Computed values

According to r2SCAN+rVV10, PtO2 on WSTe (remark: unreliable, as it has next to no gap) has an areal binding energy of 21.0 meV/Å^2 and a d_interlayer of 3.19 Å.

At the r2SCAN+rVV10 level, ZrSSe on WS2 shows an areal binding energy of 15.74 meV/Å^2, a d_interlayer of 3.363 Å and an interfacial dipole of 0.068 eV.

According to r2SCAN+rVV10, 1L-WSeS/1L-PtTeS has an areal binding energy of 16.4 meV/Å^2, a d_interlayer of 3.28 Å and an interfacial dipole of -0.141 eV.

According to r2SCAN+rVV10, 1L-PdS2/1L-WS2 has an areal binding energy of 16.58 meV/Å^2, a d_interlayer of 3.243 Å and an interfacial dipole of -0.026 eV.

According to r2SCAN+rVV10, 1L-InOBr/1L-arsenene has an areal binding energy of 10.1 meV/Å^2, a d_interlayer of 3.56 Å and an interfacial dipole of -0.00124 eV.

According to r2SCAN+rVV10, 1L-GeSe/1L-phosphorene has an areal binding energy of 20.95 meV/Å^2, a d_interlayer of 3.336 Å and an interfacial dipole of -0.047 eV.

At the r2SCAN+rVV10 level, Ca(OH)2 on arsenene shows an areal binding energy of 11.5 meV/Å^2, a d_interlayer of 2.48 Å and an interfacial dipole of -0.222 eV.

According to r2SCAN+rVV10, 1L-HfNBr/1L-MoSi2N4 has an areal binding energy of 17.51 meV/Å^2, a d_interlayer of 3.40 Å and an interfacial dipole of 0.031 eV.